Q: What does hybrid DFT (HSE06) give for BeAl2GeN4 in Pc, #7?
A: The total magnetic moment is 0.00 μB/formula unit.